Calculated properties

CoOPtSe (R3m) by PET-OMAD-S (machine-learned potential) -> unit cell volume (hexagonal axes, Z = 3) 159.5 Å³
Cu3HgZn (C2/c) by PBEsol -> unit cell volume 270.9 Å³, number of atoms in the cell 20
AgO8ScW2 (I-4m2) by PBEsol -> unit cell volume 327.1 Å³, number of formula units Z 2, volume per atom 13.63 Å³
chalcopyrite MgP2Si (I-42d) by r²SCAN+rVV10 -> unit cell volume 331.7 Å³, number of atoms in the cell 16, volume per atom 20.73 Å³
Ca5SbSi2 (I4/mcm) by r2SCAN -> unit cell volume 888.6 Å³, number of atoms in the cell 32
CoCu2O4Pb (P4/mmm) by r2SCAN -> unit cell volume (Z = 1) 107.6 Å³
Cu2MgZn4 (R-3m) by MACE-MPA-0 (machine-learned potential) -> unit cell volume (hexagonal axes, 21 atoms) 304.6 Å³
HNaSn (P21/m) by r2SCAN -> unit cell volume (Z = 2) 129.9 Å³
AgSbSn2 (P4/mmm) by PET-OMat-S (machine-learned potential) -> unit cell volume 99.87 Å³, number of formula units Z 1, volume per atom 24.97 Å³
Mn2SiO5 (C2/c) by r²SCAN+U -> unit cell volume (Z = 4) 360.3 Å³
Ga2SSe3Tl2 (P3m1) by PBE+D3(BJ) -> unit cell volume 214.0 Å³, number of formula units Z 1
Au4BaSr (Immm) by MACE-MPA-0 (machine-learned potential) -> unit cell volume 337.3 Å³, number of atoms in the cell 12, volume per atom 28.11 Å³
Au2Cs3I (Cmmm) by r²SCAN+rVV10 -> unit cell volume (Z = 2) 486.4 Å³, volume per atom 40.53 Å³
Ga2SiSe (Pmm2) by PBEsol -> unit cell volume (4 atoms) 93.32 Å³
C14H8Se2 (P21/c) by r²SCAN+D4 -> unit cell volume 556.0 Å³, number of atoms in the cell 48
Nb3Ta2W (Cm) by HSE12s -> unit cell volume 210.6 Å³, number of atoms in the cell 12